First-principles data

Sc₄SbTe₃ (space group I4/mmm, tetragonal) was studied in r2SCAN+rVV10, where its nearest-neighbour Sc–Sb distance equals 2.84 Å and its nearest-neighbour Sc–Te distance equals 2.93 Å.

K2ZnGe2O6 (space group C2221) was studied in r2SCAN, where its nearest-neighbour Ge–O distance equals 1.73 Å, its nearest-neighbour Zn–O distance equals 1.94 Å and its nearest-neighbour K–O distance equals 2.69 Å.

K4EuSi3O9 (space group Ama2) was studied in r2SCAN, where its nearest-neighbour Si–O distance equals 1.60 Å, its nearest-neighbour Eu–O distance equals 2.38 Å and its nearest-neighbour K–O distance equals 2.57 Å.

Within r2SCAN, CuInS2 (space group P3m1) is found to have a nearest-neighbour Cu–S distance of 2.31 Å and a nearest-neighbour In–S distance of 2.40 Å.

Within r2SCAN, La₂MgGa₃Al₄ intermetallic (space group P-4m2, tetragonal) is found to have a nearest-neighbour Ga–Al distance of 2.52 Å, a nearest-neighbour Mg–Al distance of 2.70 Å and a nearest-neighbour La–Ga distance of 3.32 Å.

Within r2SCAN, Ca₃YAu₄ intermetallic (space group Im-3m, cubic) is found to have a nearest-neighbour Ca–Au distance of 3.11 Å and a nearest-neighbour Y–Au distance of 3.11 Å.

Ca₈Zn₃CoSi₈O₂₈ (space group P-4, tetragonal) was studied in r2SCAN+U, where its nearest-neighbour Si–O distance equals 1.60 Å, its nearest-neighbour Zn–O distance equals 1.93 Å, its nearest-neighbour Co–O distance equals 1.95 Å and its nearest-neighbour Ca–O distance equals 2.38 Å.

cesium lithium titanium fluoride (Cs₂LiTi₃F₁₂) (space group R-3m, rhombohedral) was studied in r2SCAN+U, where its nearest-neighbour Ti–F distance equals 1.89 Å, its nearest-neighbour Li–F distance equals 2.03 Å and its nearest-neighbour Cs–F distance equals 3.19 Å.